DFT results

UB2O6 (C2/c) by r2SCAN+rVV10 → rms displacement at 298 K (U, a) 0.065 Å, rms displacement at 298 K (U, b) 0.064 Å, rms displacement at 298 K (U, c) 0.092 Å, rms displacement at 298 K (B, a) 0.066 Å, rms displacement at 298 K (B, b) 0.067 Å, rms displacement at 298 K (B, c) 0.122 Å
ordered Hf0.5Ti0.5O2 (#88), holes by r2SCAN with spin–orbit coupling → Seebeck coefficient at 900 K (doping 1e+18 per cm³) 838 μV/K, Seebeck coefficient at 900 K (doping 1e+19 per cm³) 639 μV/K, Seebeck coefficient at 900 K (doping 1e+20 per cm³) 442 μV/K, Seebeck coefficient at 900 K (doping 1e+21 per cm³) 249 μV/K
ordered Cs0.5K0.5CaAs (#99) by r2SCAN+rVV10 → hole mass (in the ab plane) 2.1 m_e, hole mass (along c) 0.51 m_e
CuBSe2(103) (I-42d)/FeP2(010) (Pnnm) junction by r2SCAN+rVV10 with HSE06 band edges → valence offset (film less substrate) 0.45 eV, conduction offset (film less substrate) 1.18 eV
Au4 Gd3 Y1 (#25) by r2SCAN → states at Fermi level with spin-orbit coupling 0.64 per eV per atom
ordered ZnI1.5Br0.5 (#25) by HSE06 → computed band gap 3.30 eV
Ga4 S7 Sn1 (#7), antisite Ga on the Sn sublattice, under the most favorable growth conditions for the defect by r2SCAN with HSE06 band edges (remark: further charges may be stable) → formation energy with Fermi level in mid gap 0.98 eV
Al1 Cd1 Cu1 S3 (#8) by r2SCAN → largest shear thickness coupling k2 2.6 %, largest clamped film e31f 0.32 C/m², largest harvesting figure 1.4 GPa
Ba1 Np1 O6 V1 (#149) by r2SCAN → net magnetic moment 0.22 μB/atom
Fe3 Ge2 Sn1 (#191) by r2SCAN → bulk modulus 116 GPa
TiP2S6 (R3) by r2SCAN+rVV10 → distance to the next valence band 0.36 eV
ordered Hg0.75Zn0.25Se (#121) by r2SCAN+rVV10 → mean Bader charge (Hg) 0.43 e, mean Bader charge (Zn) 0.82 e, mean Bader charge (Se) -0.53 e
Zr2Co3Ir (R-3m), (10-11) surface, ending in half a plane of Co over Zr by r2SCAN → outer atoms move out from slab middle (Co) -0.14 Å
Ba2 Cu3 Nd1 O6 (#123) by r2SCAN → Neel temperature without 4f moments 190 K, mean field temperature without 4f moments 343 K, Curie Weiss temperature without 4f moments -320 K, magnon bandwidth 414 meV, fastest magnon speed 120 km/s, slowest magnon speed 10 km/s
La4SeS3 (Cmmm) by r2SCAN+rVV10 → plasma frequency 4.05 eV, rms Fermi velocity 5.33 ×10⁵ m/s, resistivity times mean free path 17.4 ×10⁻¹⁶ Ω m², lowest plasma frequency 3.56 eV, highest plasma frequency 4.46 eV, resistivity times mean free path along best axis 15.2 ×10⁻¹⁶ Ω m²
Ba5 I2 O12 (#62) by r2SCAN → hole mass (along b) 1.7 m_e
LaMg9Ni3 (C2/m) by r2SCAN → plasma frequency 3.38 eV, rms Fermi velocity 4.10 ×10⁵ m/s, resistivity times mean free path 18.8 ×10⁻¹⁶ Ω m², lowest plasma frequency 3.05 eV, highest plasma frequency 3.89 eV, resistivity times mean free path along best axis 15.3 ×10⁻¹⁶ Ω m²
Na1 O8 Pa2 U1 (#22) by r2SCAN → electrons per atom (filled shells, U 5f) 2.6, band centre from the valence band top (filled shells, U 5f) -2.25 eV, electrons per atom (filled shells, O 2p) 4.6, band centre from the valence band top (filled shells, O 2p) -3.83 eV
Co2 Mo1 Zn2 (#65) by r2SCAN → mean Bader basin volume (Mo) 13.8 Å³, mean Bader basin volume (Co) 12.2 Å³, mean Bader basin volume (Zn) 14.2 Å³
Cd1 Hg2 S3 (#9), electrons by HSE06 with spin–orbit coupling → Seebeck coefficient at 600 K (doping 1e+18 per cm³) -293 μV/K, Seebeck coefficient at 600 K (doping 1e+19 per cm³) -125 μV/K
V2AlC(0001) (P63/mmc) on a PbS(100) (Fm-3m) substrate by r2SCAN+rVV10 → shortest distance across 2.28 Å, interface dipole 0.594 eV
Co2 In1 Ta2 (#127) by r2SCAN → electrons per atom (filled shells, Ta 5d) 4.1, band centre from the Fermi level (filled shells, Ta 5d) -2.91 eV, electrons per atom (filled shells, Co 3d) 7.8, band centre from the Fermi level (filled shells, Co 3d) -2.44 eV, electrons per atom (filled shells, In 5s) 1.1, band centre from the Fermi level (filled shells, In 5s) -7.11 eV
HfAuGa (F-43m) by PET-OMat-S (machine-learned potential) → bulk modulus 123 GPa
C1 Y2 Zn1 (#194) by r2SCAN → unscreened plasma energy of free electrons 2.69 eV, least unscreened plasma energy over polarisations 0.30 eV, lowest plasmon 12.12 eV, sunlight absorbed by an opaque piece 50 %, daylight through a 10 nm film 31 %, width of hyperbolic range 0.03 eV
GaCrSe3 (Pnma), at 300 K by r2SCAN → median speed (heat carriers along the best direction) 1.7 km/s, median lifetime (heat carriers along the best direction) 26 ps
Ag1 Cu2 S4 Ta1 (#111), temperature: 300 K by r2SCAN → lattice thermal conductivity (a) 3.7 W/(m K), lattice thermal conductivity (b) 3.7 W/(m K), lattice thermal conductivity (c) 2.6 W/(m K)
β-triniobium octabromide by r2SCAN+rVV10 → bulk over shear modulus 1.74, longitudinal sound speed 3.24 km/s, transverse sound speed 1.85 km/s, mean sound speed 2.05 km/s, Debye temperature 207 K, minimum lattice thermal conductivity 0.44 W/(m K)
Nb1 Rh5 Zn4 (#123) by r2SCAN → mean Bader basin volume (Nb) 12.2 Å³, mean Bader basin volume (Rh) 16.7 Å³, mean Bader basin volume (Zn) 10.8 Å³
Al1 Mg3 N4 Sc1 (#14) by r2SCAN → volume 11.7 Å³/atom
TaNb2Bi (P4/nmm) by r2SCAN → bulk modulus 64 GPa
SrNiF6 (R-3m) by r2SCAN+U (remark: has imaginary modes) → most imaginary phonon frequency -47 cm-1, highest phonon frequency 701 cm-1, highest longitudinal phonon frequency at gamma 695 cm-1
inverse perovskite LiSrH3 (Pm-3m) by r2SCAN → field gradient Vzz (Li) 0.00 ×10²¹ V/m², field gradient Vzz (Sr) 0.00 ×10²¹ V/m², field gradient Vzz (H) 0.174 ×10²¹ V/m², field gradient's asymmetry (H) 0.00, quadrupole coupling size (H) 0.012 MHz, highest NQR line (H) 0.009 MHz